Calculated properties

[r2SCAN] SrZnAsO [#164]: in-plane (ab) electron effective mass = 0.12 m0, electron mass parallel to the c-axis = 2.2 m0
[r2SCAN] IrPt5 [C2/m]: CIELAB lightness = 90, CIE a* = 0.00, CIELAB b* = 3, chroma C* = 3
[mBEEF] HfZr3Sn2N2 [#156]: enthalpy of formation = -1.18 eV per atom
[r2SCAN] Cs2KCmF6 [#2]: n-type DOS effective mass = 4.4 m0, effective density of states in the conduction band at 300 K = 2.3e+20 cm^-3, energy separation to the next conduction band of the same spin = 0.05 eV, spin splitting between the conduction band edges = 0.07 eV, m*_DOS,h = 35 m0, NV (300 K) = 5.1e+21 cm^-3
[GLLB-SC] CdBr2, freestanding sheet (remark: doubtful): hole conductivity effective mass (directional harmonic mean) = 1.053 m0
[r²SCAN+rVV10] orthorhombic AlInN2(010) [wurtzite (10-10)]/cubic Si(100), coincidence cell 3: shortest nearest-neighbour distance across the interface = 1.75 Å, dipole potential step across the interface = -1.22 eV
[r2SCAN] La2RuIrB2N2 [#115]: Fermi-level DOS projected onto La 5d orbitals (per eV per La atom) = 0.23, Fermi-level DOS projected onto La 4f orbitals (per eV per La atom) = 0.031, Fermi-level DOS projected onto Ru 4d orbitals (per eV per Ru atom) = 0.74, Fermi-level DOS projected onto Ir 5d orbitals (per eV per Ir atom) = 0.49, Fermi-level DOS projected onto B 2p orbitals (per eV per B atom) = 0.18, Fermi-level DOS projected onto N 2p orbitals (per eV per N atom) = 0.055
[r2SCAN] Ag2MnGeSe4 [#121]: ρ_calc = 5.360 g/cm³, mean NN distance = 2.472 Å, cell length a = 5.773 Å, cell parameter along the c axis = 12.26 Å, mean bond length between the Ag site and its 4 nearest neighbours = 2.635 Å
[r²SCAN+rVV10] monolayer PtTe2 on Nb(110) (remark: the sheet didn't stay whole): rigid work of separation = 2.016 J/m², sheet-to-surface distance = 2.462 Å, WF of the contact = 4.665 eV, vacuum level (VL) shift due to the added sheet = 0.003 eV
[rVV10] ScInSnF6 [#143]: calculated minimum vertical band gap = 3.422 eV
[r2SCAN] cubic Laves phase GdPt2: ε′(633 nm) = 2.7, dielectric loss factor ε″ at 633 nm wavelength = 33
[r2SCAN] In2Ga5Al [#2]: C_abs/V of a small sphere in water (400–700 nm) = 4.7 μm²/μm³, C_abs/V of a small sphere in water (700–1350 nm) = 1.7 μm²/μm³
[vdW-DF-C09] K2PbF6 [#164]: atomic volume = 15.2 A^3/atom
[r²SCAN shifted to the HSE06 gap] LiBaBiS3 [#62]: n (E ∥ a, λ = 589 nm) = 3.35, index of refraction along b at a wavelength of 589 nm = 3.06, nc(589 nm) = 2.85
[r²SCAN+rVV10] MnSn2S3 [Pnma], 119Sn Mössbauer spectrum: average isomer shift relative to CaSnO3 or SnO2 = 3.64 mm/s
[r2SCAN] NiCu4 [#166]: worst-axis ρ0λ = 9.51 ×10⁻¹⁶ Ω m², spin polarization of the current = 18 %
[r²SCAN+rVV10] tetragonal BaS3(100)/orthorhombic RuAl2(001), coincidence cell 2: work of separation = 1.66 J/m², shortest nearest-neighbour distance across the interface = 2.26 Å, dipole potential step across the interface = 0.0723 eV
[r2SCAN] K3YIn2O6 [C2/m]: mean Bader basin volume V_Bader of K = 17.6 Å^3, mean Bader basin volume V_Bader of Y = 12.5 Å^3, mean Bader basin volume V_Bader of In = 12.4 Å^3, mean Bader basin volume V_Bader of O = 14.9 Å^3
[r2SCAN] Mg2C3 [#58]: 11 component of the elastic stiffness tensor in Voigt notation = 199 GPa, 12 component of the elastic stiffness tensor in Voigt notation = 80.2 GPa, 13 component of the elastic stiffness tensor in Voigt notation = 58.9 GPa, 22 component of the elastic stiffness tensor in Voigt notation = 150 GPa, 23 component of the elastic stiffness tensor in Voigt notation = 55.6 GPa, 33 component of the elastic stiffness tensor in Voigt notation = 142 GPa
[r2SCAN] Bi3O2S3 [C2/m]: ρ_calc = 7.51 g/cm³, formation energy ΔEcp relative to the most competing phases = 32 meV atom⁻¹, E_coh = 3.46 eV per atom
[r2SCAN] Co2RhGa3 [#123]: nearest-neighbour Co–Ga distance = 2.48 Å, nearest-neighbour Rh–Ga distance = 2.59 Å
[PBEsol] Sn3Si7 [#160]: enthalpy of formation = 0.13 eV per atom
[r²SCAN and r²SCAN+rVV10] CdZnTe2 [#122]: maximum Pockels coefficient r_max = 5.29 pm/V, (n³r)_max = 113 pm/V, highest n³r normalized by the relative permittivity in the field direction = 10.8 pm/V
[r2SCAN] Sc4SeS2 [#166]: vibrational contribution to the free energy at 50 K = 39 meV atom⁻¹, vibrational contribution to the free energy at 100 K = 37 meV atom⁻¹, vibrational contribution to the free energy at 200 K = 23 meV atom⁻¹, vibrational contribution to the free energy at 298 K = -1 meV atom⁻¹, vibrational contribution to the free energy at 600 K = -117 meV atom⁻¹, vibrational contribution to the free energy at 1000 K = -329 meV atom⁻¹